Calculated properties

GaSb3SeTe5 (space group Pm) was studied in PET-OMat-S+D3(BJ) (machine-learned potential), where its unit cell volume equals 293.7 Å³, its number of atoms in the cell equals 10 and its volume per atom equals 29.37 Å³.
Within PBE+D3(BJ), 4H-SnSe2 is found to have a unit cell volume of 153.3 Å³, a number of atoms in the cell of 6 and a volume per atom of 25.55 Å³.
LuPaO4 (space group P4/mmm) was studied in r²SCAN, where its unit cell volume equals 75.54 Å³ and its number of atoms in the cell equals 6.
Within r²SCAN, MgThN2 (space group R-3m) is found to have a unit cell volume (hexagonal axes) of 177.5 Å³, a number of formula units Z of 3 and a volume per atom of 14.79 Å³.
Within MS-B86bl, MgLaPd2 (space group R-3m) is found to have a unit cell volume (hexagonal axes) of 262.0 Å³ and a number of formula units Z of 3.
Within rVV10, MgZnHgCl6 (space group Cm) is found to have a unit cell volume (Z = 2) of 423.0 Å³.
Within r²SCAN, Y2FePt3Ge4 (space group P-4m2) is found to have a unit cell volume (10 atoms) of 181.2 Å³.
Within r²SCAN, Ni3AuCu2 (space group P6/mmm) is found to have a unit cell volume (6 atoms) of 83.65 Å³.
Y7B3 (space group Pmma) was studied in r²SCAN, where its unit cell volume (Z = 8) equals 1933 Å³.
Within PET-MAD-S 1.6 (machine-learned potential), MoNb2W3 (space group P4/mmm) is found to have a unit cell volume of 99.62 Å³, a number of formula units Z of 1 and a volume per atom of 16.60 Å³.
Within vdW-DF2, cubic Mg2Ge is found to have a unit cell volume of 273.3 Å³, a number of atoms in the cell of 12 and a volume per atom of 22.77 Å³.
Within PBEsol, CaO2 (space group Immm) is found to have a unit cell volume of 75.39 Å³ and a number of atoms in the cell of 6.
Ni6O5F2 (space group R-3m) was studied in HSE06+D3, where its unit cell volume (hexagonal axes, 39 atoms) equals 371.7 Å³.
SrAg2SiS4 (space group I222) was studied in r²SCAN, where its unit cell volume equals 351.8 Å³ and its number of atoms in the cell equals 16.
cubic K2SnCl6 was studied in PBEsol, where its unit cell volume (36 atoms) equals 976.1 Å³.
Within EAM (force field), PdPt2Au2Ag (space group Amm2) is found to have a unit cell volume (12 atoms) of 190.1 Å³.